HSE03 predicts that RbCaH3 in Pm-3m has a conventional cell volume of 92.99 Å³ and a number of formula units Z of 1.
r2SCAN+D3(BJ)-ATM gives Fr<sub>2</sub>PI<sub>4</sub>Br in No. 107 a unit cell volume of 754.9 Å³ and a number of formula units Z of 2.
GGA-PBEsol gives NaMgGaO3 in C2/c a unit cell volume (24 atoms) of 280.1 Å³.
GGA-PBEsol gives GaAl<sub>2</sub>As<sub>3</sub> in No. 156 a conventional cell volume of 137.1 Å³ and a number of atoms in the cell of 6.